Computed values

Calculations on tetragonal MgAlIn2 (space group I-4m2) ((001) in-plane biaxial strain of +3%) with PBEsol (remark: doubtful) yield an E(ε) − E(0) of 5.573 meV/atom.
Calculations on NiAs-type AlAs (+2% axial strain in the [0001] direction) with GFN1-xTB (tight binding) (remark: doubtful: it relaxed to a cell whose proportions differ from the given one's by over 8%) yield an E(ε) − E(0) of 3.221 meV/atom and a longitudinal stress in uniaxial tension (+) or compression (−) of 2.481 GPa.
Calculations on WC-type NbN (space group P-6m2) (+3% shear strain between [11-20] and [1-100]) with PET-MAD-S 1.6 (machine-learned potential) yield an E(ε) − E(0) of 5.102 meV/atom and a shearing stress of 5.104 GPa.
With CHGNet 0.3.0 (machine-learned potential), we obtain for Sc2Mn4SiGeC2 (space group Amm2) (+6.75% shear strain between [100] and [001]) (remark: doubtful: it relaxed to a cell whose proportions differ from the given one's by over 8%) an E(ε) − E(0) of 6.718 meV/atom and a shearing stress of 2.664 GPa.
Calculations on AgAlSe2 (space group P-4m2) (+1.5% biaxial strain in the (001) plane, other dimensions held) with PET-OMAD-S (machine-learned potential) yield an E(ε) − E(0) of 4.007 meV/atom and a mean in-plane normal stress in the tension-positive convention of 1.742 GPa.
Calculations on tetragonal UIr2Ge2 (space group I4/mmm) ((001) in-plane biaxial strain of +2%) with HSE06 (remark: not the ground state; doubtful) yield an E(ε) − E(0) of 13.19 meV/atom and a mean in-plane normal stress in the tension-positive convention of 5.638 GPa.
With PET-MAD-S 1.6 (machine-learned potential), we obtain for tetragonal TiMoCu (space group P4/nmm) ((100) in-plane biaxial strain of +1.5%) an E(ε) − E(0) of 4.670 meV/atom and a mean in-plane normal stress in the tension-positive convention of 3.447 GPa.
Calculations on β-GaN (uniaxial ε_[111] = +2.25%, ε_⊥ = 0) with Stillinger-Weber (force field) yield an E(ε) − E(0) of 6.637 meV/atom and a longitudinal stress in uniaxial tension (+) or compression (−) of 8.176 GPa.